{"formula": "Hf2Ta2N3", "sg": "I4/mmm", "xc": "PBEsol", "average volume per atom [Å³/atom]": 12.2}
{"formula": "Sc₂Zr₈O₁₉", "sg": "No. 115", "xc": "HSE06", "optical dielectric constant": 4.65, "refractive index (RI)": 2.16, "refractive index anisotropy (Δn)": 0.082, "R (below E_g)": 0.134, "electronic polarizability α_e [Å³ per formula unit]": 43.2}
{"formula": "ditungsten carbide (101) on top of silver aluminum telluride (101)", "xc": "r²SCAN+rVV10", "shortest interatomic distance across the interface [Å]": 2.08, "dipole-induced potential shift at the interface [eV]": -0.53}
{"formula": "Sr₃CuAg₃", "sg": "No. 12", "xc": "r²SCAN", "Sr 4d projected DOS at the Fermi level (states/eV per Sr atom)": 0.69, "Cu 3d projected DOS at the Fermi level (states/eV per Cu atom)": 0.061, "Ag 4d projected DOS at the Fermi level (states/eV per Ag atom)": 0.031}
{"formula": "Ni₃RhIr", "sg": "No. 2", "xc": "r²SCAN", "average volume per atom [Å³/atom]": 12.2}
{"formula": "FeRuIrGe", "sg": "No. 216", "xc": "r²SCAN", "ρ_calc [g/cc]": 12.9}
{"formula": "monoclinic HfO2", "sg": "P21/c", "case": "Sc on Hf's site next to Si on Hf's site", "xc": "HSE06", "remark": "the host may rearrange around Sc_Hf–Si_Hf(+1)", "(+/2+) charge transition level above the VBM [eV]": 0.20, "(+/2+) charge transition level below the CBM [eV]": 5.48, "(0/+) charge transition level above the VBM [eV]": 0.42, "(0/+) charge transition level below the CBM [eV]": 5.27}
{"formula": "Ca₂Au₃Al₄Si", "sg": "No. 115", "xc": "r²SCAN", "ρλ figure of merit along the worst transport axis [×10⁻¹⁶ Ω m²]": 24.7}